Calculated properties

r2SCAN with HSE06 band edges predicts that Eu on the La site in RbLaW2O8 in C2/m has a number of unpaired electrons (q = 0) of 6 and a number of unpaired electrons (q = -1) of 7. DFT (r2SCAN) predicts that Y2CoZn in P4/mmm has a L* of 71, a redness (a*) of 3, a color parameter b* of 2 and a chroma C* of 3.